Crystal, Symmetry, Theory, Remark, Result
TaV3Si2C2, P3m1, r2SCAN, -, volume of the conventional unit cell (8 atoms) 94.82 Å³
calcium gallium oxide (Ca3GaO), Pm-3m, PET-OMAD-S (machine-learned potential), -, unit-cell volume (5 atoms) 106.2 Å³; volume per atom 21.23 Å³
Sc-Co-Zn compound Sc5Co4Zn, P4/mmm, r2SCAN, -, unit cell volume 161.6 Å³; number of atoms in the cell 10
calcium scandium ruthenium oxide (Ca2ScRuO6), Fm-3m, rMS-RPBEl, not the ground state, volume of the unit cell (40 atoms) 509.6 Å³
Ta2Al3Sn, Fmmm, r2SCAN-L, -, unit cell volume 521.3 Å³; number of atoms in the cell 24; volume per atom 21.72 Å³
mercury zinc telluride (HgZn2Te3), Imm2, GAM, -, volume of the unit cell (12 atoms) 406.3 Å³
mercurous fluoride (HgF), I4/mmm, vdW-DF-cx, -, unit cell volume 148.6 Å³; number of atoms in the cell 8; volume per atom 18.57 Å³
La-Mg-Pd-Al compound LaMg2Pd4Al, R-3m, r2SCAN, -, unit cell volume (hexagonal axes) 443.0 Å³; number of atoms in the cell 24
calcium zirconium antimonide (CaZrSb), P4/nmm, PBEsol, -, unit-cell volume (6 atoms) 155.3 Å³
Ba-Sr-Zn-Cd compound Ba3SrZnCd, Amm2, PET-MAD-S 1.6 (machine-learned potential), -, unit-cell volume 521.7 Å³; number of formula units Z 2
Ag5Cu2, I4/mmm, r2SCAN+SOC, -, unit cell volume 218.4 Å³; number of atoms in the cell 14
YSbO3, R3m, PBEsol, -, volume of the conventional unit cell (hexagonal axes) 261.1 Å³; number of atoms in the cell 15